Calculated properties

Crystal, Space group, Theory, Remark, Result
tetragonal Pd2Ge, P4/nmm, DFT (r2SCAN), -, cell volume V (Z = 2) 92.85 Å³
tetragonal Ge2HfTiO6, P4/mmm, DFT-PBEsol, -, unit cell volume 123.8 Å³; number of atoms in the cell 10
B3 magnesium oxide, -, PET-OMAD-S (machine-learned potential), -, unit cell volume 96.08 Å³; number of atoms in the cell 8; volume per atom 12.01 Å³
zinc-blende gallium antimonide, F-43m, DFT-PBEsol, -, unit-cell volume (8 atoms) 228.6 Å³
cubic ordered Al0.25In0.75As, P-43m, DFT-PBE, -, unit-cell volume 223.5 Å³; number of atoms in the cell 8
BaCaS2, R-3m, PET-MAD-S 1.6 (machine-learned potential), -, unit cell volume (hexagonal axes) 334.8 Å³; number of formula units Z 3
orthorhombic Ti2Pd3, Cmcm, DFT (r2SCAN), -, conventional cell volume (Z = 4) 308.2 Å³; volume per atom 15.41 Å³
tetragonal Pb2ZrO2Se2, I4/mmm, hybrid DFT (HSE06), -, volume of the unit cell (Z = 2) 285.6 Å³
tetragonal Y2Sc3N5, I4/mmm, DFT-PBEsol, -, conventional cell volume 250.6 Å³; number of formula units Z 2
tetragonal CaCdO2, P4/mmm, DFT (LDA), -, unit-cell volume (Z = 1) 51.28 Å³
hexagonal Ir7Sn4B3, P6_3/m, DFT (r2SCAN), -, unit cell volume 423.6 Å³; number of atoms in the cell 28; volume per atom 15.13 Å³
L-Mg2NF, -, DFT-PBEsol, -, volume of the unit cell (16 atoms) 175.1 Å³
MoSi2-type Hf2Cu, -, r2SCAN+rVV10, -, unit cell volume 109.9 Å³; number of atoms in the cell 6
tetragonal LaFeSc2O6, I-42m, MACE-MPA-0 (machine-learned potential), not the ground state, volume of the unit cell 248.8 Å³; number of atoms in the cell 20
monoclinic LiSr2Fe2N3, C2/c, DFT (r2SCAN), -, cell volume V (32 atoms) 489.0 Å³; volume per atom 15.28 Å³
monoclinic SnGeSTe, Pm, r2SCAN+rVV10, -, volume of the conventional unit cell 212.3 Å³; number of formula units Z 2
monoclinic Na2ThBrCl5, Cm, rVV10, -, unit-cell volume (Z = 2) 523.8 Å³
trigonal NiGa2Sb3, P3m1, r2SCAN+rVV10, -, cell volume V 1893 Å³; number of atoms in the cell 78
orthorhombic Sn4SiGe3, Pmm2, DFT-PBEsol, -, cell volume 224.7 Å³; number of formula units Z 1
trigonal Mg7Fe3O10, P-3m1, DFT (r2SCAN), -, cell volume V (20 atoms) 194.8 Å³; volume per atom 9.740 Å³
monoclinic SrZrSbAsO8, Cm, hybrid DFT (HSE06), -, conventional cell volume (Z = 2) 382.2 Å³; volume per atom 15.93 Å³
hexagonal V4SiC2P, P-6m2, r2SCAN+D3(BJ)-ATM, -, unit cell volume 88.20 Å³; number of atoms in the cell 8
monoclinic Ag2PbSnS4, C2/m, DFT (r2SCAN), -, conventional cell volume (Z = 2) 337.0 Å³; volume per atom 21.06 Å³
GaSi2GeC3N, Pm, PET-OMAD-S (machine-learned potential), -, unit cell volume (Z = 1) 87.32 Å³
rhombohedral HfGeSi2O8, R3m, DFT-PBE, -, "volume of the conventional unit cell (hexagonal axes, 36 atoms) 762.6 Å³"
monoclinic Fe3Si2O8, C2/m, r2SCAN+U, -, cell volume (26 atoms) 262.3 Å³
La2ScSbTe6, Cm, r2SCAN+D3(BJ)-ATM, -, volume of the unit cell 721.7 Å³; number of formula units Z 2; volume per atom 36.09 Å³
orthorhombic FrLiAm2O4, Cmcm, DFT (r2SCAN), -, unit cell volume 534.1 Å³; number of atoms in the cell 32
C32H37BrO5, P1, r2SCAN+rVV10, -, unit cell volume 670.5 Å³; number of atoms in the cell 75
LiY4GaSi2, I4/mcm, DFT (r2SCAN), -, conventional cell volume 758.4 Å³; number of formula units Z 4
orthorhombic AgAuCuZn, Pmmm, rev-vdW-DF2, -, unit cell volume (4 atoms) 60.59 Å³; volume per atom 15.15 Å³
orthorhombic CsNa5As2, Immm, DFT-PBEsol, -, conventional cell volume 519.3 Å³; number of formula units Z 2